Computed values

According to r²SCAN, a Be_i center in SnNbTi2 (Cmcm) has a binding energy for single-Be insertion of -2.39 eV, a ΔV on adding one Be atom of 13.0 Å^3 and a M_tot(host cell + one Be atom) − M_tot(host cell) of 0.00 μ_B.